With r2SCAN+U, we obtain for triclinic SrTi<sub>4</sub>O<sub>8</sub> (space group No. 2) an asymptotic Curie temperature of -17 K.
Calculations on Th5Pa3N8 (space group R-3m) with DFT-r2SCAN yield a shortest Pa–N distance of 2.43 Å and a shortest Th–N distance of 2.54 Å.
Calculations on the (10-1) surface plane of monoclinic UO<sub>2</sub>(SeO<sub>3</sub>) (space group No. 11) (terminated by 2 O, with O<sub>2</sub>Se beneath) with r2SCAN+rVV10 yield an occupied surface-state energy relative to the VBM of 0.70 eV and an average surface stress (f<sub>xx</sub> + f<sub>yy</sub>)/2 (positive in tension) of 0.5 N/m.
With r2SCAN+rVV10, we obtain for La4P2Cl3 (space group P-3m1) an ε<sub>1</sub> at 633 nm of 0.62 and a dielectric loss factor ε″ at 633 nm wavelength of 1.2.
Calculations on rhombohedral ordered Ga<sub>0.5</sub>Al<sub>0.5</sub>Sb (space group No. 160) with r2SCAN+rVV10 yield a shortest Ga–Sb distance of 2.65 Å and a shortest Al–Sb distance of 2.66 Å.
Calculations on the (100) surface plane of orthorhombic LaFeO<sub>3</sub> (terminated by 2 O, with La beneath, from the bulk band edges) with DFT-HSE06 yield a VBM depth below vacuum of 6.50 eV.
With HSE06 + spin-orbit coupling, we obtain for orthorhombic BiInTe (space group No. 62) a thermoelectric power of the undoped crystal at 300 K of -282 μV/K, a thermoelectric power of the undoped crystal at 600 K of -162 μV/K and a thermoelectric power of the undoped crystal at 900 K of -128 μV/K.
Calculations on CaZrP (space group P4/nmm) with DFT (LDA) yield an average DOS within approximately ±0.2 eV of the Fermi level of 0.331 states/eV per atom.